Calculated properties

With r²SCAN+rVV10, we obtain for amorphous boron-nitrogen-hydrogen (45 at.% B, 29 at.% N and 26 at.% H, 2.031 g/cm3) (remark: a learned potential made the glass) a vibrational entropy at 300 K of 0.763 k_B per atom and a zero-point energy of 179 meV/atom.
Calculations on WGe2 [I4/mmm] with PBEsol yield a lowest optical phonon at the zone centre (negative if imaginary) of 171.1 cm⁻¹, a mean linear thermal expansion coefficient at 300 K of 8.682 10⁻⁶/K, a thermal expansion coefficient across the c axis at 300 K of 7.705 10⁻⁶/K, a thermal expansion coefficient along the c axis at 300 K of 10.63 10⁻⁶/K, a mean Grüneisen parameter at 300 K of 1.902 and a heat capacity at constant pressure at 300 K of 71.94 J/(mol K).
With PBEsol, we obtain for MgZn3O4 [P-43m] a mean linear thermal expansion coefficient at 300 K of 3.908 10⁻⁶/K, a mean Grüneisen parameter at 300 K of 0.593, a heat capacity at constant pressure at 300 K of 157.28 J/(mol K) and an entropy at 298.15 K of 165.20 J/(mol K).
With r2SCAN, we obtain for ZrRhP [P21/m] an energy above hull of 19 meV/atom, a cohesive energy of 6.22 eV/atom, a states at Fermi level of 0.28 per eV per atom, an unenhanced Sommerfeld coefficient of 1.98 mJ/(mol K²) and a density of 8.13 g/cm³.
Calculations on Sm3Os4Ge13 [Pm-3n] with r2SCAN (remark: 4f levels left out) yield an energy above hull of 43 meV/atom, a states at Fermi level of 0.39 per eV per atom, an unenhanced Sommerfeld coefficient of 18.2 mJ/(mol K²), a density of 9.57 g/cm³ and a formation energy with spin-orbit coupling of -0.332 eV/atom.
Calculations on Ta3B4 [Immm] with r2SCAN yield an isochoric heat capacity (50 K) of 16.1 J/(mol K), an isochoric heat capacity (100 K) of 49.7 J/(mol K), an isochoric heat capacity (200 K) of 92.4 J/(mol K), an isochoric heat capacity (298 K) of 122.5 J/(mol K), an isochoric heat capacity (600 K) of 157.5 J/(mol K) and an isochoric heat capacity (1000 K) of 168.0 J/(mol K).
With PET-MAD, harmonic, at constant volume, on a structure that the potential relaxed and DFT didn't, we obtain for SnTaO4 [C2/c] a harmonic heat capacity at 298 K by a learned potential of 116.4 J/(mol K).
With r2SCAN, we obtain for Y2AuAl6Ge4 [R-3m] an energy above hull of 0.0 meV/atom, a cohesive energy of 4.25 eV/atom, a states at Fermi level of 0.22 per eV per atom, an unenhanced Sommerfeld coefficient of 6.8 mJ/(mol K²), a density of 5.25 g/cm³ and a formation energy with spin-orbit coupling of -0.513 eV/atom.
With r²SCAN+U, we obtain for Mg2InMoO6 [P1] an isochoric heat capacity (50 K) of 18 J/(mol K), an isochoric heat capacity (100 K) of 65 J/(mol K), an isochoric heat capacity (200 K) of 146 J/(mol K), an isochoric heat capacity (298 K) of 189 J/(mol K), an isochoric heat capacity (600 K) of 231 J/(mol K) and an isochoric heat capacity (1000 K) of 242 J/(mol K).
With r²SCAN+rVV10, we obtain for Ba3In4Bi2 [C2/m] an energy above hull of 83 meV/atom, a cohesive energy of 3.19 eV/atom, a states at Fermi level of 0.20 per eV per atom, an unenhanced Sommerfeld coefficient of 4.23 mJ/(mol K²), a density of 6.79 g/cm³ and a formation energy with spin-orbit coupling of -0.704 eV/atom.
Calculations on FeGaTeO6 [P-31c] with r²SCAN, quasi-harmonic to first order, at constant pressure, with the electrons' part, if any yield a heat capacity at constant pressure at 300 K by r2SCAN of 166.5 J/(mol K).
Calculations on Lu3PdNi2 [P4/mmm] with PBEsol+DMFT yield an electronic heat capacity coefficient γ of 8.604 mJ/(mol K²).
Calculations on ZrHf4Co [P4/mmm] (uniaxial [001] strain of -2.4%) with PBEsol+DMFT yield an electronic heat capacity coefficient γ of 15.816 mJ/(mol K²).
With r2SCAN, we obtain for MgRhIrO6 [P-31c] an energy above hull of 109 meV/atom, a cohesive energy of 4.70 eV/atom, a states at Fermi level of 0.53 per eV per atom, an unenhanced Sommerfeld coefficient of 11.16 mJ/(mol K²), a density of 7.53 g/cm³ and a formation energy with spin-orbit coupling of -1.229 eV/atom.
Calculations on CaScAgSn [F-43m] with r2SCAN yield an energy above hull of 104 meV/atom, a cohesive energy of 3.55 eV/atom, a states at Fermi level of 0.53 per eV per atom, an unenhanced Sommerfeld coefficient of 4.96 mJ/(mol K²), a density of 5.50 g/cm³ and a formation energy with spin-orbit coupling of -0.493 eV/atom.
With PBEsol+DMFT, we obtain for ScNbC2 [P63/mmc] an electronic heat capacity coefficient γ of 1.468 mJ/(mol K²).
With r2SCAN, we obtain for ZrAgAuZn [F-43m] an energy above hull of 82 meV/atom, a cohesive energy of 3.68 eV/atom, a states at Fermi level of 0.34 per eV per atom, an unenhanced Sommerfeld coefficient of 3.20 mJ/(mol K²), a density of 10.86 g/cm³ and a formation energy with spin-orbit coupling of -0.338 eV/atom.
With r2SCAN, we obtain for TaNb4Si3 [I4/mcm] an energy above hull of 53 meV/atom, a cohesive energy of 6.64 eV/atom, a states at Fermi level of 0.43 per eV per atom, an unenhanced Sommerfeld coefficient of 8.16 mJ/(mol K²), a density of 8.27 g/cm³ and a formation energy with spin-orbit coupling of -0.685 eV/atom.
With r2SCAN, we obtain for Ba2SiO4 [P21/m] a vibrational entropy (50 K) of 22.4 J/(mol K), a vibrational entropy (100 K) of 61.6 J/(mol K), a vibrational entropy (200 K) of 126.7 J/(mol K), a vibrational entropy (298 K) of 175.7 J/(mol K), a vibrational entropy (600 K) of 278.6 J/(mol K) and a vibrational entropy (1000 K) of 363.3 J/(mol K). When Ba2SiO4 (Pnma) is measured, the standard entropy is 176.1 J/(mol K) (298 K).
Calculations on Sc3Rh2Si4 [Pnma] with r2SCAN yield an energy above hull of 0.0 meV/atom, a cohesive energy of 5.64 eV/atom, a states at Fermi level of 0.40 per eV per atom, an unenhanced Sommerfeld coefficient of 8.37 mJ/(mol K²) and a density of 5.13 g/cm³.
With r²SCAN+rVV10, we obtain for Y2InS [R-3m] an energy above hull of 33 meV/atom, a cohesive energy of 5.04 eV/atom, a states at Fermi level of 0.46 per eV per atom, an unenhanced Sommerfeld coefficient of 4.36 mJ/(mol K²) and a density of 5.44 g/cm³.
Calculations on Fe3NiP2 [Pmc21] with r2SCAN yield an energy above hull of 57 meV/atom, a cohesive energy of 4.56 eV/atom, a states at Fermi level of 0.39 per eV per atom, an unenhanced Sommerfeld coefficient of 5.46 mJ/(mol K²) and a density of 7.29 g/cm³.
With r²SCAN+rVV10, we obtain for La6AsSe3S2 [C2/m] an energy above hull of 6 meV/atom, a cohesive energy of 5.84 eV/atom, a states at Fermi level of 0.50 per eV per atom, an unenhanced Sommerfeld coefficient of 14.3 mJ/(mol K²) and a density of 6.11 g/cm³.
With r²SCAN, harmonic, at constant volume, we obtain for Sr2Pd2Cd [Immm] a harmonic heat capacity at 298 K by r2SCAN of 122.5 J/(mol K).
Calculations on Ba2CuAuSb2 [P-6m2] with r²SCAN+rVV10 yield an energy above hull of 11 meV/atom, a cohesive energy of 3.94 eV/atom, a states at Fermi level of 0.05 per eV per atom, an unenhanced Sommerfeld coefficient of 0.66 mJ/(mol K²), a density of 7.23 g/cm³ and a formation energy with spin-orbit coupling of -0.941 eV/atom.
With r²SCAN, harmonic, at constant volume, we obtain for rock-salt TaC a harmonic heat capacity at 298 K by r2SCAN of 36.8 J/(mol K). Experiment gives TaC (Fm-3m) a heat capacity of 36.4 J/(mol K).
With r2SCAN, we obtain for ErNiB4 [Pbam] an energy above hull of 36 meV/atom, a states at Fermi level of 0.28 per eV per atom, an unenhanced Sommerfeld coefficient of 4.02 mJ/(mol K²) and a density of 7.93 g/cm³.
Calculations on Ba2TiTaO6 [Fm-3m] with PBEsol+DMFT yield an electronic heat capacity coefficient γ of 11.66 mJ/(mol K²).
Calculations on layered LiCrO2 with harmonic phonons (r²SCAN+U, with PBEsol+U's Born charges) yield a harmonic heat capacity at 298 K by r2SCAN+U of 72.8 J/(mol K).
Calculations on Y2NiN2 [I4/mmm] with PBEsol+DMFT yield an electronic heat capacity coefficient γ of 0.370 mJ/(mol K²).
With r2SCAN, we obtain for Gd2YNi3Al3 [Amm2] an energy above hull of 6 meV/atom, a cohesive energy of 4.66 eV/atom, a states at Fermi level of 0.63 per eV per atom, an unenhanced Sommerfeld coefficient of 13.41 mJ/(mol K²) and a density of 6.70 g/cm³.
With r2SCAN, we obtain for La2Ni4InGe3 [P-4m2] an energy above hull of 13 meV/atom, a cohesive energy of 4.68 eV/atom, a states at Fermi level of 0.68 per eV per atom, an unenhanced Sommerfeld coefficient of 16.0 mJ/(mol K²) and a density of 7.87 g/cm³.